Simulation summary

Calculations on the calcium platinum indium germanide Ca₂Pt₄InGe₃ in #115 with r2SCAN yield a Drude plasma energy ħΩ_p of 4.58 eV, a √⟨v_F²⟩ of 5.90 ×10⁵ m/s, a λ × ρ0 of 14.2 ×10⁻¹⁶ Ω m², a plasma frequency along the direction where it is lowest of 2.96 eV, a ħω_p (max) of 5.21 eV and a resistivity–mean free path product along the best axis of 10.8 ×10⁻¹⁶ Ω m².
With LDA, we obtain for intermetallic Be₅Cu in #216 a lowest q = 0 optical phonon frequency ν_opt (minus sign if imaginary) of 255.8 1/cm.
With SevenNet-l3i5 (machine-learned potential), we obtain for ordered Mg₀.₂Hg₀.₈O in #87 a lowest q = 0 optical phonon frequency ν_opt (minus sign if imaginary) of 49.83 1/cm.
With r2SCAN+rVV10 and r2SCAN, we obtain for the indium selenide InSe₃ in #1 (remark: signs depend on the cell's orientation) a piezoelectric strain constant d21 of 0.3 pC/N, a piezoelectric strain constant d22 of -12.5 pC/N, a piezoelectric strain constant d23 of 8.6 pC/N, a piezoelectric strain constant d24 of 0.8 pC/N, a piezoelectric strain constant d25 of -5.6 pC/N and a piezoelectric strain constant d26 of -9.2 pC/N.
Calculations on intermetallic TaCo₃ (100) in #139 (t_film = 7.2 Å) with BEEF-vdW yield a net spin moment of 0.6 Bohr magnetons per atom.
With a learned potential, harmonic, on a structure that the potential relaxed and DFT didn't, we obtain for Hf2CoAs in P21/m a lowest Γ-point optical phonon frequency from a machine-learned potential (negative if imaginary) of 89 1/cm, a maximum phonon frequency at Γ from a machine-learned interatomic potential (no NAC) of 257 1/cm, a lowest vibrational wavenumber among modes that double the unit cell (machine-learned force field, negative when imaginary) of 51 1/cm, a most negative phonon frequency (MLIP, 0 if no imaginary modes) of 0 1/cm, a maximum phonon frequency (machine-learning potential) of 274 1/cm and a ⟨ωph⟩ (ML potential) of 156 1/cm.
Calculations on Cu3MnSe2S2 in C2 with r2SCAN yield a 3p-projected electron count per S site in the occupied bands of 4.9 and a S 3p-band center vs. EF (occupied states) of -3.65 eV.
Calculations on 48.4ZrO₂-18.5La₂O₃-24.2HfO₂-8.9Nb₂O₅ glass (mol%) with r2SCAN+rVV10 (remark: a learned potential made the glass; this method failed its lab check; its conductivities tend to be low) yield a κ at room temperature in the Allen-Feldman model of 0.834 W/(m K) and a thermal diffusivity a (T = 300 K) of 0.350 mm²/s.